According to DFT-r2SCAN, Nb4AuB2S (P-6m2) has a S 3p PDOS per atom integrated over occupied states of 4.4 and a normalized first moment of the occupied S 3p projected density of states about EF of -5.76 eV.
At the DFT-r2SCAN level, ZnPo (F-43m) shows a net magnetization of 0.00 μB per atom.
At the B3LYP level, Sr4SiGeO8 (F222) shows a lowest optical phonon frequency at Γ (imaginary shown as negative) of 74.79 cm-1.
At the r2SCAN+U level, Ca2ZrVO6 (P21/c) shows a hole effective density of states (Nv) at 300 K of 4.2e+20 cm^-3, a spacing between the uppermost valence band and the next one of like spin of 0.00 eV and a depth of the opposite-spin valence-band top below the VBM of 1.64 eV.